compound & symmetry & case & theory & remark & result \\
\hline
tetragonal Ca2MnIr3Si4 & P-4m2 & - & r2SCAN+SOC & - & mL(Mn) with spins along the a direction 0.039 μB \\
RbTiO(PO4) & Pna21 & Ba on Rb's site, site 4a at 0.12 0.78 0.25, in the growth that favours it most & r2SCAN with HSE06 band edges & further charges may be stable & formation energy for EF in the middle of the band gap -1.31 eV \\
orthorhombic TaIr2B4 & Immm & in the unit cell of TaCo2B4 & r2SCAN & - & N(E) within ~0.2 eV of EF 0.149 states/eV per atom \\
tetragonal MoRu2Al & P4/mmm & (110) surface, thickness t = 6.3 Å & r2SCAN+SOC & - & vacuum work function 4.80 eV \\
BaCa(CO3)2 & P321 & Cl on O's site, site 6g at 0.18 0.65 0.18 & r2SCAN with HSE06 band edges & - & E_ZPL (electron capture, initial charge 0) 3.19 eV; lattice relaxation energy for electron capture by the 0 charge state 2.78 eV; mean phonon energy Eph for capture of an electron by the 0 charge state 71 meV; Huang–Rhys factor S (lower bound, electron capture, q = 0) 39.0; classical energy barrier to non-radiative electron capture by the defect in charge state 0 0.01 eV \\
chalcopyrite MgSiN2 & I-42d & - & r2SCAN & signs depend on the cell's orientation & electro-optic coefficient r63 0.96 pm/V; electro-optic coefficient r41 0.43 pm/V \\
tetragonal Zr3Ru2Pt & P4/mmm & - & r2SCAN & - & 400–700 nm absorption cross section per volume of a sphere in water in the small-particle limit 14 μm²/μm³; 700–1350 nm absorption cross section per volume of a sphere in water in the small-particle limit 5.1 μm²/μm³ \\
tetragonal CaNi2GeSi & I4mm & - & r2SCAN & - & color coordinate L* 70; a* coordinate in CIELAB color space 5; b* 2; chroma in the CIE L*a*b* colour space 5 \\
orthorhombic PdAg5 & Cmmm & - & Meep, on r2SCAN & - & photomask dense-line image contrast 96.4 %; mask-induced best-focus difference between two pitches 10.8 nm \\
orthorhombic CuMgVO4 & Cmcm & - & r2SCAN+SOC & The undoped crystal's own electrons and holes change the coefficient by 10 μV/K or more up to 10¹⁸ per cm³ at 900 K, and the second set's often at heavier doping and lower temperature too. Those values hang on the gap, and on giving electrons and holes the same relaxation time. r2SCAN usually makes a gap too narrow. HSE06 gives these bands a gap of 2.62 eV & σa/τ (undoped, 600 K) 2.2e-05 ×10¹⁸ per Ω m s; σa/τ (undoped, 900 K) 0.0025 ×10¹⁸ per Ω m s; ratio of b-axis electrical conductivity to relaxation time at 600 K without doping 3.4e-05 ×10¹⁸ per Ω m s; ratio of b-axis electrical conductivity to relaxation time at 900 K without doping 0.0040 ×10¹⁸ per Ω m s; σcc/τ at zero doping and T = 600 K 7.7e-05 ×10¹⁸ per Ω m s; σcc/τ at zero doping and T = 900 K 0.0090 ×10¹⁸ per Ω m s \\
monoclinic ZrAs2O5 & P2_1/c & - & r2SCAN+rVV10 & - & ρ_calc 4.65 g/cc; E_hull (compound itself excluded from the hull) 57 meV/atom; cohesive energy 5.47 eV/atom \\
orthorhombic Ag2AuTe3 & Immm & - & r2SCAN & - & ε2^inter(0.5 eV) 119; ε2^inter(0.75 eV) 46; ε2^inter(1 eV) 21; ε2^inter(1.25 eV) 10; ε2^inter(1.5 eV) 4.7; ε2^inter(2 eV) 2.6 \\